Computed values

[HISS] monoclinic Ag3 Hg2 (#12): volume of the unit cell (10 atoms) = 192.2 Å³
[SevenNet-l3i5 (machine-learned potential)] orthorhombic B4 Hf1 Zr1 (#47): cell volume (6 atoms) = 61.00 Å³
[GFN1-xTB (tight binding)] monoclinic Al1 As1 Ga3 P3 (#6): unit cell volume = 179.4 Å³, number of atoms in the cell = 8
[r2SCAN] orthorhombic Co5 Hf6 (#71): conventional cell volume = 369.6 Å³, number of formula units Z = 2, volume per atom = 16.80 Å³
[r2SCAN+rVV10] trigonal C2H6BPO3 (#143): volume of the conventional unit cell = 130.3 Å³, number of formula units Z = 1
[PBEsol+D3(BJ)] Ga2TeS (P63mc): volume of the unit cell (8 atoms) = 197.8 Å³
[r2SCAN] orthorhombic Ba3 O1 Sb2 (#55): volume of the conventional unit cell = 821.8 Å³, number of atoms in the cell = 24, volume per atom = 34.24 Å³
[SevenNet-0 (machine-learned potential)] tetragonal O3 Ru1 Sr1 (#140): unit cell volume = 250.9 Å³, number of formula units Z = 4
[PET-OMAD-S (machine-learned potential)] orthorhombic C1 La3 P1 (#63): volume of the unit cell = 462.9 Å³, number of formula units Z = 4
[r2SCAN+rVV10] triclinic Mg1 Sb2 Si1 Te6 (#2): cell volume (40 atoms) = 1249 Å³
[HSE06] TiTe7S8O32 (P1): unit cell volume = 754.1 Å³, number of formula units Z = 1
[PET-OMAD-S (machine-learned potential)] tetragonal Ge3 Pd1 Pt3 Si1 (#107): volume of the conventional unit cell (Z = 2) = 245.4 Å³